Q: What does r2SCAN+rVV10 give for Co in dilute solid solution in cubic Bi$_{2}$Pt (remark: it replaces Pt; with a chemical potential of -0.8 eV for the replaced atom)?
A: The solution energy relative to the elemental solute is 0.85 eV.

Task: estimate the r²SCAN result for a dilute Rh solute in CoNi3Si4 (space group P21/m) (remark: it replaces Co; with a chemical potential of -0.64 eV for the replaced atom).
Answer: solution energy relative to the elemental solute -1.32 eV